When the (01-18) face of HgCdTe2 (mercury cadmium telluride) (R3m, rhombohedral) (top layer CdTe (out of HgCdTe2), then HgCdTe2 and, on the other side, top layer HgTe (out of HgCdTe2), then HgCdTe2) is calculated with r2SCAN+rVV10, the γ_avg is 0.36 J/m² and the average isotropic surface stress (positive = tensile) is 0.3 N/m.

When In4Sn3O12 (indium tin oxide) (P1, triclinic) is calculated with r²SCAN (remark: signs depend on the cell's orientation), the 21 component of the linear electro-optic tensor r is 0.09 pm/V, the 61 component of the linear electro-optic tensor r is 0.07 pm/V, the 42 component of the linear electro-optic tensor r is 0.06 pm/V, the 43 component of the linear electro-optic tensor r is -0.03 pm/V, the 32 component of the linear electro-optic tensor r is 0.02 pm/V and the 41 component of the linear electro-optic tensor r is 0.01 pm/V.

We ran SevenNet-0 (machine-learned potential) on RbAgC2 (rubidium silver carbide) (P4_2/mmc, tetragonal) and found that its bulk elastic modulus is 26 GPa.

When Mg2Ga2O5 (R3m) is calculated with r²SCAN, the electron effective mass m* is 0.29 m0.

When MnSn2TeO8 (Cmmm, orthorhombic) is calculated with r2SCAN+U, the ⟨q_Bader⟩(Mn) is 1.63 e, the ⟨q_Bader⟩(Sn) is 2.59 e, the ⟨q_Bader⟩(Te) is 3.44 e and the ⟨q_Bader⟩(O) is -1.28 e.

We ran r2SCAN+rVV10 on Ag2BiSbTe4 (P2/m, monoclinic) and found that its imaginary part of the interband dielectric function at 3 eV is 15 and its imaginary part of the interband dielectric function at 5 eV is 1.8.

We ran r2SCAN with HSE06 band edges on an As-on-N antisite defect (AsN) in Mg2AsN3 (Cmc2_1, orthorhombic) (site 8b, x/a = 0.15, y/b = 0.19, z/c = 0.41) (remark: further charges may be stable) and found that its (3+/2+) defect level above the top of the valence band is 0.10 eV, its (3+/2+) defect level below the bottom of the conduction band is 4.00 eV, its (2+/+) defect level above the top of the valence band is 0.47 eV, its (2+/+) defect level below the bottom of the conduction band is 3.63 eV, its (+/0) defect level above the top of the valence band is 1.13 eV and its (+/0) defect level below the bottom of the conduction band is 2.97 eV.

We ran r2SCAN+rVV10 shifted to the HSE06 gap on CaIn2SnCl6 (calcium indium tin chloride) (R3, rhombohedral) and found that its lowest photon energy with direct absorption coefficient α_dir ≥ 1 μm⁻¹ is 3.75 eV, its calculated onset–gap separation (E_onset − E_gap) is 0.08 eV, its lowest photon energy with direct absorption coefficient α_dir ≥ 10 μm⁻¹ is 4.15 eV, its absorption coefficient at 589 nm from direct transitions is 0.00 per μm and its ideal solar cell efficiency for a 0.5 μm thick absorber with direct absorption only is 0.4 %.